Na$_2$ZnSiO$_4$ in Pc, monoclinic, temperature: 300, mass of: Na, mass: 107.9; Boltzmann equation in PET-MAD, on a structure that the potential relaxed and DFT didn't, with Na's mass set to 107.9; coherence fraction κ$_C$/κ$_L$ at room temperature (MLIP, BTE, one element's mass changed) 6.47 %; 4ph share of the total scattering rate of heat-carrying phonons at room temperature (phonon BTE with an ML potential, mass substitution on one element) 9.5 %; mean free path above which phonons carry half of the heat at room temperature (Boltzmann transport equation, machine-learned potential, altered mass for one element) 60.1 nm; a-axis phonon thermal conductivity κ$_{ph}$ at room temperature (Boltzmann transport, machine-learned force field, one element's mass artificially changed) 2.66 W/(m·K); lattice thermal conductivity along the b axis at room temperature from the Boltzmann transport equation using a machine-learning potential with the atomic mass of one element changed 2.53 W/(m·K); κ$_{lat}$,c (300 K, BTE, ML potential, mass substitution on one element) 3.71 W/(m·K)